Simulation summary

At the r²SCAN+rVV10 level, a hexagonal CuScO2(11-20)/cubic GaAs(100) stack shows a work of separation of 1.08 J/m2, a shortest film–substrate distance of 1.95 Å and an interface dipole of -1.75 eV.

At the r²SCAN+rVV10 level, a rhombohedral InSe(0001)/palmierite-type Ba3P2O8(0001) stack shows a work of separation of 0.22 J/m2, a shortest film–substrate distance of 3.43 Å and an interface dipole of 0.40 eV.

At the r²SCAN+rVV10 level, a tetragonal Sn(101)/cubic YZn(111) stack, lattice match 4 shows a work of separation of 2.16 J/m2, a shortest film–substrate distance of 2.71 Å and a contact potential difference Φ(Sn) − Φ(YZn) of 1.81 eV.

At the r²SCAN+rVV10 level, a rhombohedral Bi2Se3(0001)/tetragonal Ba2HfS4(001) stack shows a work of separation of 0.35 J/m2, a shortest film–substrate distance of 3.40 Å and an interface dipole of 0.42 eV.

According to r²SCAN+rVV10, a rhombohedral YOF(0001)/tetragonal MnF2(100) stack has a work of separation of 0.82 J/m2, a shortest film–substrate distance of 2.04 Å and an interface dipole of -1.09 eV.

At the r²SCAN+rVV10 level, Cu(111) on Sb2O3(100) (valentinite structure) (remark: this method failed a lab check: a work of adhesion's change between two substrates) shows a work of separation of 0.51 J/m2, a work of adhesion (lesser of the work of separation and twice the metal surface energy) of 0.51 J/m2 and a Young–Dupré contact angle of 137 degrees.

At the r²SCAN+rVV10 level, an orthorhombic VB(010)/cubic RuAl(100) stack shows a work of separation of 8.95 J/m2, a shortest film–substrate distance of 2.27 Å and a contact potential difference Φ(VB) − Φ(RuAl) of -0.251 eV.

At the r²SCAN+rVV10 level, a cubic ErSb(100)/rock-salt InTe(100) stack shows a work of separation of 0.98 J/m2, a shortest film–substrate distance of 3.04 Å and a contact potential difference Φ(ErSb) − Φ(InTe) of -0.33 eV.

According to r²SCAN+rVV10, a D03 LaMg3(111)/hexagonal Nb3S4(10-10) stack has a work of separation of 1.99 J/m2, a shortest film–substrate distance of 2.54 Å and a contact potential difference Φ(LaMg3) − Φ(Nb3S4) of -0.06 eV.

According to r²SCAN+rVV10, P-4m2 CdZnTe2(112) [zincblende (110)] on Ia-3 Gd2O3(110) has a work of separation of 0.59 J/m2, a shortest film–substrate distance of 1.97 Å and an interface dipole of 1.81 eV.

According to r²SCAN+rVV10, a cubic La2O3(110)/cubic BaSnO3(110) stack has a work of separation of 1.08 J/m2, a shortest film–substrate distance of 2.40 Å and an interface dipole of -1.04 eV.

At the r²SCAN+rVV10 level, a cubic NaF(100)/tetragonal SnF4(001) stack shows a work of separation of 0.14 J/m2, a shortest film–substrate distance of 2.51 Å and an interface dipole of -0.17 eV.

According to r²SCAN+rVV10, Pnma LaBO3(011) on P63/mmc MoSe2(0001) has a work of separation of 0.403 J/m2, a shortest film–substrate distance of 3.26 Å and an interface dipole of -0.216 eV.

According to r²SCAN+rVV10, a L-Mg2NF(101)/antifluorite K2Te(110) stack, lattice match 2 has a work of separation of 0.523 J/m2, a shortest film–substrate distance of 2.63 Å and an interface dipole of -0.183 eV.

According to r²SCAN+rVV10, a trigonal TiS2(0001)/trigonal CaMg2As2(0001) stack has a work of separation of 0.778 J/m2, a shortest film–substrate distance of 2.48 Å and an interface dipole of 1.97 eV.

At the r²SCAN+rVV10 level, a rhombohedral LiPb(11-20)/rhombohedral Zr3O(10-11) stack shows a work of separation of 1.98 J/m2, a shortest film–substrate distance of 1.99 Å and a contact potential difference Φ(LiPb) − Φ(Zr3O) of 0.60 eV.